DFT results

- Sr6LiMgIn4 (C2/m): rev-vdW-DF2 N(E) within ~0.4 eV of EF 0.726 states/eV per atom